First-principles data

RuO2 (Pa-3) by B3LYP => local spin moment on Ru 1.04 Bohr magnetons